{"formula": "HgCd4SSe4", "sg": "R3m", "case": "on the lattice of HgZn4SSe4", "xc": "HSE06", "calculated Eg (direct) [eV]": 1.258}